r2SCAN run on LaPd4CuIn2 (R-3m, No. 166) finished: average Bader volume per La atom = 22.8 Å^3, average Bader volume per Pd atom = 20.4 Å^3, average Bader volume per Cu atom = 12.1 Å^3, average Bader volume per In atom = 17.6 Å^3
r2SCAN run on Sr5Pd2Au2 (Cmce, No. 64) finished: average Bader volume per Sr atom = 21.5 Å^3, average Bader volume per Pd atom = 37.7 Å^3, average Bader volume per Au atom = 44.6 Å^3
r2SCAN run on Ti3Zn2Ga (Cmmm, No. 65) finished: average Bader volume per Ti atom = 12.1 Å^3, average Bader volume per Zn atom = 18.2 Å^3, average Bader volume per Ga atom = 20.2 Å^3
r2SCAN+rVV10 run on C5H12ClGaO (P21/c, No. 14) finished: average Bader volume per Ga atom = 11.2 Å^3, average Bader volume per H atom = 7.2 Å^3, average Bader volume per C atom = 9.7 Å^3, average Bader volume per O atom = 12.9 Å^3, average Bader volume per Cl atom = 34.2 Å^3
r2SCAN run on Y2FeIrSi2 (P-4m2, No. 115) finished: average Bader volume per Y atom = 16.8 Å^3, average Bader volume per Fe atom = 13.2 Å^3, average Bader volume per Ir atom = 22.5 Å^3, average Bader volume per Si atom = 20.5 Å^3
r2SCAN run on Ag7Al (P4/mmm) finished: average Bader volume per Ag atom = 17.7 Å^3, average Bader volume per Al atom = 11.9 Å^3
r2SCAN run on Y(SH)S (P21/m, No. 11) finished: average Bader volume per Y atom = 14.7 Å^3, average Bader volume per H atom = 5.8 Å^3, average Bader volume per S atom = 28.1 Å^3
r2SCAN run on Cs2Mg(H2P2O7)2·2H2O (P-1) finished: average Bader volume per Cs atom = 35.9 Å^3, average Bader volume per Mg atom = 4.7 Å^3, average Bader volume per H atom = 1.5 Å^3, average Bader volume per P atom = 2.9 Å^3, average Bader volume per O atom = 17.5 Å^3
r2SCAN+rVV10 run on SrZn2Br6 (C2/c, No. 15) finished: average Bader volume per Sr atom = 19.9 Å^3, average Bader volume per Zn atom = 13.9 Å^3, average Bader volume per Br atom = 39.4 Å^3
r2SCAN run on Li3BrCl2 (Fdd2, No. 43) finished: average Bader volume per Li atom = 3.7 Å^3, average Bader volume per Br atom = 43.9 Å^3, average Bader volume per Cl atom = 38.1 Å^3
r2SCAN+rVV10 run on Ba2CeCdS5 (Cmc21) finished: average Bader volume per Ba atom = 26.2 Å^3, average Bader volume per Ce atom = 18.7 Å^3, average Bader volume per Cd atom = 19.3 Å^3, average Bader volume per S atom = 30.0 Å^3
r2SCAN run on CaPtInSn (Amm2, No. 38) finished: average Bader volume per Ca atom = 14.2 Å^3, average Bader volume per Pt atom = 27.4 Å^3, average Bader volume per In atom = 23.3 Å^3, average Bader volume per Sn atom = 25.7 Å^3